According to r²SCAN+rVV10, C12H10Cl2N2O6 (P-1) has a number of 2p electrons per nitrogen atom in filled states of 3.7, an occupied N 2p band centre relative to the VBM of -5.22 eV, a number of 3p electrons per chlorine atom in filled states of 5.0 and an occupied Cl 3p band centre relative to the VBM of -2.92 eV.
At the r²SCAN+U level, RhCu3Ba2F12 (R-3m) shows a mean atomic volume of 14.5 Å3/atom.